DFT results

## Ag2 Cu2 O3 (space group I4₁/amd)
DFT (r2SCAN) results
nearest neighbours (Cu–O): 1.90 Å
nearest neighbours (Ag–O): 2.08 Å

## P4 Sr3 (space group Fdd2), Ge substitutional on P, Wyckoff position 16b at (0.08, 0.5, 1.0)
r2SCAN+rVV10 with HSE06 band edges results
zero phonon line (hole capture at charge -1): 0.79 eV
relaxation energy (hole capture at charge -1): 0.24 eV
mean phonon energy (hole capture at charge -1): 27 meV
lower bound on the Huang Rhys factor (hole capture at charge -1): 9.1
classical barrier to nonradiative capture (hole capture at charge -1): 0.30 eV
emission peak if radiative (hole capture at charge -1): 0.54 eV

## B1 Sn3 Zr5 (space group P6₃/mcm)
DFT (r2SCAN) results
states at the Fermi level: 0.54 per eV per atom

## Cd2 O1 Ti4 (space group C2/m)
DFT (r2SCAN) results
density: 6.38 g/cm³
energy above competing phases: 100 meV/atom
cohesive energy: 4.18 eV/atom
states at Fermi level: 0.63 per eV per atom

## glassy In₂O₃-MgO-Al₂O₃ (molar ratio 57.6:30.5:11.9)
r2SCAN+rVV10 results
remark: a learned potential made the glass
harmonic heat capacity (100 K): 0.177 J/(g K)
harmonic heat capacity (150 K): 0.266 J/(g K)
harmonic heat capacity (200 K): 0.336 J/(g K)
harmonic heat capacity (250 K): 0.387 J/(g K)
harmonic heat capacity (300 K): 0.424 J/(g K)
harmonic heat capacity (400 K): 0.471 J/(g K)

## chromium pentafluoride (space group P2₁2₁2₁)
r2SCAN+U+rVV10 results
net moment: 0.00 μB/atom

## Cu₁.₀₈₃Ag₁.₉₁₇AsS₄ (space group Pmn2₁), random mixed crystal
hybrid DFT (HSE06) results
gaps to the conduction edge at other points (near k = (0, 0, 0.34)): 1.59 eV

## C1 Hf4 N3 (space group C2/m), neutral N-on-C antisite, supercell size: 48 atoms
HISS results
density of states within about 0.4 eV of the Fermi level: 0.217 states/eV per atom

## B1 In3 N4 (space group Imm2)
DFT (r2SCAN) results
calculated smallest direct gap: 0.165 eV

## Ag3 Al5 (space group Pmm2)
PET-MAD-S 1.6 (machine-learned potential) results
bulk modulus: 95 GPa

## Mn23 Tb6 (space group Fm-3m)
DFT (r2SCAN) results
mean Bader charge (Tb): 1.23 e
mean Bader charge (Mn): -0.31 e

## Ga3 La10 Te3 (space group P-62m)
DFT (r2SCAN) results
net spin moment (with spin-orbit coupling): 4.26 μB per formula unit

## HZO (space group Pc), Al substitutional on Zr neighboring a Ga substitutional on Hf, ordered alloy
hybrid DFT (HSE06) results
remark: the host may rearrange around Al_Zr–Ga_Hf(0)
metastable transition level above valence band (0/-1): 1.68 eV
metastable transition level below conduction band (0/-1): 3.90 eV

## Pt(111) deposited on X1 oxyorthosilicate-type La₂SiO₅(−101)
r2SCAN+rVV10 results
spacing: 2.05 Å

## Al3 Ir1 Y10(0001) slab (space group P6₃/mmc), top layer 3 Y, then Y₃IrAl₃
DFT (r2SCAN) results
work function: 2.75 eV

## As1 Ga1 Te2 (space group R-3m)
PET-OMat-S (machine-learned potential) results
bulk modulus: 46 GPa

## P4/mmm TiAl(101) on Pmmm KAuO2(011)
r2SCAN+rVV10 results
remark: this method failed a lab check: work of separation
work of separation: 4.72 J/m²

## Li3I2Br (space group Cmc21)
HSEsol results
calculated band gap: 5.37 eV

## Co1 Rh3 Ru4 (space group Pm)
DFT (r2SCAN) results
remark: doubtful: it includes the strain energy of another functional's geometry
energy of formation: 0.06 eV/atom

## L12 CuAu₃(111) slab, top layer CuAu₃, then CuAu₃
DFT (r2SCAN) results
work function: 5.06 eV

## MoN2 (space group P-6m2), holes
r2SCAN + SOC results
remark: The undoped crystal's own electrons and holes change the coefficient by 10 μV/K or more up to 10¹⁸ per cm³ at 900 K, and the second set's often at heavier doping and lower temperature too. Those values hang on the gap, and on giving electrons and holes the same relaxation time. r2SCAN usually makes a gap too narrow. HSE06 gives these bands a gap of 1.17 eV
highest power factor over relaxation time (with a coefficient of at least 100 microvolt per K, 300 K): 4.1 ×10¹⁰ W/(m K² s)
highest power factor over relaxation time (with a coefficient of at least 100 microvolt per K, 600 K): 18 ×10¹⁰ W/(m K² s)

## Se5 V1 (space group Cmcm), calculated at 600 K
r2SCAN+rVV10 results
remark: metallic, and in good metals electrons carry most of the heat; the lattice part leaves out scattering by electrons, so may be too high
lattice thermal conductivity: 2.2 W/(m K)
isotopically pure lattice thermal conductivity: 2.2 W/(m K)
lattice thermal conductivity in 100 nm grains: 1.9 W/(m K)
lattice thermal diffusivity: 1.3 mm²/s
isochoric heat capacity: 1.71 MJ/(m³ K)
heat capacity weighted anharmonic linewidth percent of frequency: 4.1

## Gd1 Ho1 O2 Se1 (space group P3m1)
DFT (r2SCAN) results
remark: 4f levels left out
energy above hull: 4 meV/atom
density: 8.24 g/cm³
net moment without the 4f moments of Ho: 0.00 μB per formula unit

## Fe2 Nb1 Zr1 (space group Fm-3m)
DFT (r2SCAN) results
absorption of a small sphere in water (400 to 700 nm): 11 μm²/μm³
absorption of a small sphere in water (700 to 1350 nm): 4.2 μm²/μm³